DFT results

## YNiSi3 in Cmcm
DFT (r2SCAN) results
cell volume V (20 atoms): 324.8 Å³